With r2SCAN+rVV10 shifted to the HSE06 gap, we obtain for tetragonal RaAc$_2$MnS$_5$ (space group I4/mcm, #140) an onset of direct absorption at 1 per μm of 2.96 eV, a computed onset above band gap of 0.32 eV, an onset of direct absorption at 10 per μm of 3.61 eV, a direct absorption at 589 nm of 0.00 per μm and an efficiency of an ideal solar cell 0.5 μm thick by direct absorption of 4.6 %.

Calculations on Na2CaP2S6·8H2O (space group C2/c) with r2SCAN+rVV10 shifted to the HSE06 gap yield an onset of direct absorption at 1 per μm of 4.66 eV, a computed onset above band gap of 0.18 eV, an onset of direct absorption at 10 per μm of 4.96 eV, a direct absorption at 589 nm of 0.00 per μm and an efficiency of an ideal solar cell 0.5 μm thick by direct absorption of 0.0 %.

With r2SCAN+U shifted to the HSE06 gap, we obtain for tetragonal KCoO$_2$ (space group P4/nmm, #129) an onset of direct absorption at 1 per μm of 3.32 eV, a computed onset above band gap of 0.08 eV, an onset of direct absorption at 10 per μm of 3.60 eV, a direct absorption at 589 nm of 0.00 per μm and an efficiency of an ideal solar cell 0.5 μm thick by direct absorption of 2.1 %.

With r2SCAN shifted to the HSE06 gap, we obtain for monoclinic ErWO$_4$Cl (space group C2/m, #12) (remark: 4f levels left out) an onset of direct absorption at 1 per μm of 5.12 eV, a computed onset above band gap of 0.67 eV, an onset of direct absorption at 10 per μm of 5.80 eV, a direct absorption at 589 nm of 0.00 per μm and an efficiency of an ideal solar cell 0.5 μm thick by direct absorption of 0.0 %.

With r2SCAN+rVV10 shifted to the HSE06 gap, we obtain for orthorhombic CsNa$_2$TeCl (space group Cmcm, #63) an onset of direct absorption at 1 per μm of 3.28 eV, a computed onset above band gap of 0.10 eV, an onset of direct absorption at 10 per μm of 3.98 eV, a direct absorption at 589 nm of 0.00 per μm and an efficiency of an ideal solar cell 0.5 μm thick by direct absorption of 2.4 %.

With r2SCAN+U+rVV10 shifted to the HSE06 gap, we obtain for tetragonal K$_2$CrBr$_4$ (space group P4/mmm, #123) an onset of direct absorption at 1 per μm of 4.96 eV, a computed onset above band gap of 0.73 eV, an onset of direct absorption at 10 per μm of 5.03 eV, a direct absorption at 589 nm of 0.00 per μm and an efficiency of an ideal solar cell 0.5 μm thick by direct absorption of 0.0 %.

Calculations on K4MnMo4O15 (space group P-3) with r2SCAN+U shifted to the HSE06 gap yield an onset of direct absorption at 1 per μm of 4.04 eV, a computed onset above band gap of 0.00 eV, an onset of direct absorption at 10 per μm of 4.42 eV, a direct absorption at 589 nm of 0.00 per μm and an efficiency of an ideal solar cell 0.5 μm thick by direct absorption of 0.0 %.

With r2SCAN+rVV10 shifted to the HSE06 gap, we obtain for tetragonal Na$_2$PaBr$_6$ (space group P4$_2$/mnm, #136) an onset of direct absorption at 1 per μm of 4.73 eV, a computed onset above band gap of 1.35 eV, an onset of direct absorption at 10 per μm of 5.81 eV, a direct absorption at 589 nm of 0.00 per μm and an efficiency of an ideal solar cell 0.5 μm thick by direct absorption of 0.2 %.

Calculations on orthorhombic lead zirconate (space group Imma, #74) with r2SCAN shifted to the HSE06 gap + SOC yield an onset of direct absorption at 1 per μm of 3.04 eV, a computed onset above band gap of 0.23 eV, an onset of direct absorption at 10 per μm of 4.02 eV, a direct absorption at 589 nm of 0.00 per μm and an efficiency of an ideal solar cell 0.5 μm thick by direct absorption of 3.7 %.

Calculations on monoclinic SrPb$_2$Br$_6$ (space group C2/m, #12) with r2SCAN shifted to the HSE06 gap + SOC yield an onset of direct absorption at 1 per μm of 3.43 eV, a computed onset above band gap of 0.14 eV, an onset of direct absorption at 10 per μm of 3.72 eV, a direct absorption at 589 nm of 0.00 per μm and an efficiency of an ideal solar cell 0.5 μm thick by direct absorption of 1.4 %.

Calculations on tetragonal indium phosphate (space group I4$_1$/amd, #141) with r2SCAN shifted to the HSE06 gap yield an onset of direct absorption at 1 per μm of 6.35 eV, a computed onset above band gap of 1.21 eV, an onset of direct absorption at 10 per μm of 6.77 eV, a direct absorption at 589 nm of 0.00 per μm and an efficiency of an ideal solar cell 0.5 μm thick by direct absorption of 0.0 %.

Calculations on orthorhombic SrGeO$_2$S (space group Cmcm, #63) with r2SCAN shifted to the HSE06 gap yield an onset of direct absorption at 1 per μm of 4.37 eV, a computed onset above band gap of 0.16 eV, an onset of direct absorption at 10 per μm of 5.82 eV, a direct absorption at 589 nm of 0.00 per μm and an efficiency of an ideal solar cell 0.5 μm thick by direct absorption of 0.0 %.

Calculations on orthorhombic Ca$_3$MnO$_4$ (space group Cmmm, #65) with r2SCAN+U shifted to the HSE06 gap yield an onset of direct absorption at 1 per μm of 4.95 eV, a computed onset above band gap of 0.53 eV, an onset of direct absorption at 10 per μm of 5.91 eV, a direct absorption at 589 nm of 0.00 per μm and an efficiency of an ideal solar cell 0.5 μm thick by direct absorption of 0.0 %.

With r2SCAN shifted to the HSE06 gap, we obtain for monoclinic PbBeGeO$_4$ (space group Cm, #8) an onset of direct absorption at 1 per μm of 5.23 eV, a computed onset above band gap of 0.07 eV, an onset of direct absorption at 10 per μm of 5.48 eV, a direct absorption at 589 nm of 0.00 per μm and an efficiency of an ideal solar cell 0.5 μm thick by direct absorption of 0.0 %.

Calculations on rhombohedral Rb$_3$K$_3$PbBr$_8$ (space group R-3m, #166) with r2SCAN shifted to the HSE06 gap + SOC yield an onset of direct absorption at 1 per μm of 4.20 eV, a computed onset above band gap of 0.12 eV, an onset of direct absorption at 10 per μm of 4.20 eV, a direct absorption at 589 nm of 0.00 per μm and an efficiency of an ideal solar cell 0.5 μm thick by direct absorption of 0.0 %.

With r2SCAN shifted to the HSE06 gap, we obtain for monoclinic AcP$_2$O$_6$Cl (space group C2/c, #15) an onset of direct absorption at 1 per μm of 6.31 eV, a computed onset above band gap of 0.33 eV, an onset of direct absorption at 10 per μm of 7.35 eV, a direct absorption at 589 nm of 0.00 per μm and an efficiency of an ideal solar cell 0.5 μm thick by direct absorption of 0.0 %.

With r2SCAN+rVV10 shifted to the HSE06 gap, we obtain for orthorhombic Cs$_4$H$_2$ClF (space group Imma, #74) an onset of direct absorption at 1 per μm of 4.34 eV, a computed onset above band gap of 0.10 eV, an onset of direct absorption at 10 per μm of 4.63 eV, a direct absorption at 589 nm of 0.00 per μm and an efficiency of an ideal solar cell 0.5 μm thick by direct absorption of 0.0 %.

Calculations on triclinic C$_{40}$H$_{28}$O$_2$P$_2$ (space group P-1, #2) with r2SCAN+rVV10 shifted to the HSE06 gap yield an onset of direct absorption at 1 per μm of 2.99 eV, a computed onset above band gap of 0.00 eV, an onset of direct absorption at 10 per μm of 2.99 eV, a direct absorption at 589 nm of 0.00 per μm and an efficiency of an ideal solar cell 0.5 μm thick by direct absorption of 2.5 %.

With r2SCAN+rVV10 shifted to the HSE06 gap, we obtain for trigonal Pu$_2$H$_2$IBr$_3$ (space group P3m1, #156) an onset of direct absorption at 1 per μm of 3.01 eV, a computed onset above band gap of 0.31 eV, an onset of direct absorption at 10 per μm of 3.20 eV, a direct absorption at 589 nm of 0.00 per μm and an efficiency of an ideal solar cell 0.5 μm thick by direct absorption of 3.9 %.

With r2SCAN+rVV10 shifted to the HSE06 gap, we obtain for monoclinic C$_5$H$_6$NO$_7$V$_3$ (space group P2$_1$, #4) an onset of direct absorption at 1 per μm of 3.05 eV, a computed onset above band gap of 0.02 eV, an onset of direct absorption at 10 per μm of 3.07 eV, a direct absorption at 589 nm of 0.00 per μm and an efficiency of an ideal solar cell 0.5 μm thick by direct absorption of 3.9 %.

Calculations on orthorhombic C$_8$H$_5$FeNO$_2$ (space group P2$_1$2$_1$2$_1$, #19) with r2SCAN+rVV10 shifted to the HSE06 gap yield an onset of direct absorption at 1 per μm of 5.10 eV, a computed onset above band gap of 0.02 eV, an onset of direct absorption at 10 per μm of 5.16 eV, a direct absorption at 589 nm of 0.00 per μm and an efficiency of an ideal solar cell 0.5 μm thick by direct absorption of 0.0 %.

Calculations on triclinic C$_{16}$H$_{20}$NiO$_{10}$ (space group P-1, #2) with r2SCAN+rVV10 shifted to the HSE06 gap yield an onset of direct absorption at 1 per μm of 3.82 eV, a computed onset above band gap of 0.23 eV, an onset of direct absorption at 10 per μm of 3.87 eV, a direct absorption at 589 nm of 0.00 per μm and an efficiency of an ideal solar cell 0.5 μm thick by direct absorption of 0.2 %.

Calculations on monoclinic SrTaF$_7$ (space group P2$_1$/m, #11) with r2SCAN shifted to the HSE06 gap yield an onset of direct absorption at 1 per μm of 8.01 eV, a computed onset above band gap of 0.12 eV, an onset of direct absorption at 10 per μm of 8.34 eV, a direct absorption at 589 nm of 0.00 per μm and an efficiency of an ideal solar cell 0.5 μm thick by direct absorption of 0.0 %.

Calculations on triclinic C$_{13}$H$_{14}$N$_4$O$_3$S (space group P-1, #2) with r2SCAN+rVV10 shifted to the HSE06 gap yield an onset of direct absorption at 1 per μm of 4.16 eV, a computed onset above band gap of 0.02 eV, an onset of direct absorption at 10 per μm of 4.24 eV, a direct absorption at 589 nm of 0.00 per μm and an efficiency of an ideal solar cell 0.5 μm thick by direct absorption of 0.0 %.